{"formula": "BiSbSeTe2", "sg": "R3m", "case": "sheet, 1 layer", "xc": "PBE+D3(BJ)", "cleavage energy [J/m2]": 0.45}
{"formula": "Ta2NbVO8", "sg": "C222", "xc": "PBEsol", "energy of formation [eV/atom]": -2.63}